First-principles data

At the r²SCAN+rVV10 with HSE06 band edges level, PtTeS on MoSe2 shows a conduction-band edge of the top layer above that of the bottom layer of -1.25 eV.

At the r²SCAN, with independent particles level, NaPd6PuO8 (Pm-3) shows a k (film, λ = 193 nm) of 1.46 and a n (film, λ = 193 nm) of 1.86.

At the r²SCAN+U+rVV10 level, Mn3Ga2O8 (C2/m) shows a theoretical density of 5.24 g/cm³ and a formation energy with respect to competing phases of 75 meV atom⁻¹.

According to r2SCAN meta-GGA, HfTi6Sn4 (R-3m) has a bulk modulus (K) of 110 GPa.